Calculated properties

r2SCAN+rVV10 run on Ag1 Cr1 O4 Rb1 (space group Cmcm) finished: cell volume V (Z = 4) = 443.8 Å³
PET-OMat-S (machine-learned potential) run on Cu1 S1 Sc1 Se1 (space group C2/m) finished: cell volume V = 316.2 Å³, number of formula units Z = 4, volume per atom = 19.77 Å³